compound, space group, method, remark, result
Co2PtSi6, No. 71, PET-OMat-S (machine-learned potential), -, conventional cell volume (18 atoms) 249.9 Å³; volume per atom 13.89 Å³
GaAlNSb, R3m, PET-OMat-S (machine-learned potential), -, "conventional cell volume (hexagonal axes, Z = 6) 442.6 Å³"
Cs2TaTe3O12, R-3m, r2SCAN meta-GGA, -, "conventional cell volume (hexagonal axes, Z = 3) 835.4 Å³"
rocksalt cadmium telluride, -, DFT (PBEsol), -, conventional cell volume (Z = 4) 215.3 Å³
V3P, P42/n, r2SCAN meta-GGA, -, conventional cell volume (Z = 8) 407.4 Å³
LiMg2Tl, No. 225, r2SCAN meta-GGA, -, conventional cell volume 329.8 Å³; number of atoms in the cell 16
HfO2, P42/nmc, r²SCAN+D3(BJ), -, conventional cell volume 66.01 Å³; number of atoms in the cell 6; volume per atom 11.00 Å³
CePtSi2, No. 63, r2SCAN meta-GGA, -, conventional cell volume (16 atoms) 304.6 Å³; volume per atom 19.04 Å³
CaGa2La, No. 123, r2SCAN meta-GGA, -, conventional cell volume 102.2 Å³; number of formula units Z 1
PbIBr (lead bromide iodide), No. 129, DFT-LDA, -, conventional cell volume (6 atoms) 206.1 Å³
Al3NPAs, P3m1, vdW-DF-cx, -, conventional cell volume 108.1 Å³; number of formula units Z 1
MgAg2GeO4, I-4, r2SCAN meta-GGA, -, conventional cell volume (16 atoms) 219.7 Å³
Ba3Ca3CdAu4, Cm, r2SCAN meta-GGA, -, conventional cell volume (Z = 2) 700.0 Å³
PdPt5GeSi5, Pmm2, DFT (PBEsol), -, conventional cell volume (12 atoms) 174.2 Å³; volume per atom 14.52 Å³
Zr2TaFe, P4mm, PET-OMat-S (machine-learned potential), -, conventional cell volume (Z = 1) 74.17 Å³; volume per atom 18.54 Å³
AcBrSe, No. 14, r2SCAN meta-GGA, -, conventional cell volume 437.0 Å³; number of formula units Z 4; volume per atom 36.42 Å³
Al7Ba2Sn, No. 115, r2SCAN meta-GGA, -, conventional cell volume 245.6 Å³; number of formula units Z 1
Nb3Ru5Ti2, No. 123, HISS, -, conventional cell volume 148.9 Å³; number of atoms in the cell 10
MoSe12W3, No. 75, PET-MAD-S 1.6 (machine-learned potential), -, conventional cell volume 457.1 Å³; number of formula units Z 1
ZnAl3ZrN5, R3m, r²SCAN+rVV10, -, "conventional cell volume (hexagonal axes, Z = 6) 667.8 Å³; volume per atom 11.13 Å³"
As4Ba2CdMg, No. 119, r2SCAN meta-GGA, -, conventional cell volume 433.6 Å³; number of formula units Z 2; volume per atom 27.10 Å³
Pt5ScSi, No. 123, PET-OMat-S (machine-learned potential), -, conventional cell volume (Z = 1) 111.8 Å³; volume per atom 15.97 Å³
Ge2S6Si, No. 43, SevenNet-0 (machine-learned potential), doubtful: it relaxed to a cell whose proportions differ from the given one's by over 8%, conventional cell volume (Z = 8) 2159 Å³
AlLa2O6Y, No. 123, r2SCAN meta-GGA, -, conventional cell volume (Z = 1) 134.1 Å³; volume per atom 13.41 Å³
HfRu3, No. 221, r2SCAN meta-GGA, -, conventional cell volume 60.31 Å³; number of formula units Z 1; volume per atom 15.08 Å³
AlFe4GaPt4, No. 10, DFT (PBEsol), -, conventional cell volume 134.0 Å³; number of formula units Z 1
BaPb3Pd5, No. 63, r2SCAN meta-GGA, -, conventional cell volume (36 atoms) 826.9 Å³; volume per atom 22.97 Å³
V, Fddd, OFR2, -, conventional cell volume (8 atoms) 106.2 Å³
Bi2IrO6, No. 136, r2SCAN meta-GGA, -, conventional cell volume (Z = 2) 253.4 Å³; volume per atom 14.08 Å³
Ag2F7Ir, No. 15, r2SCAN meta-GGA, -, conventional cell volume (Z = 4) 553.6 Å³
HfO4Sn, No. 115, revPBE, -, conventional cell volume 71.27 Å³; number of formula units Z 1
CdI2-type titanium dichloride, No. 164, r²SCANh, -, conventional cell volume (3 atoms) 71.31 Å³